DFT results

DFT (r2SCAN) predicts that cubic Ti2C has a unit-cell volume (Z = 16) of 640.8 Å³.
DFT (r2SCAN) gives tetragonal BiPt2SrP (No. 107) a volume of the unit cell (Z = 2) of 222.5 Å³ and a volume per atom of 22.25 Å³.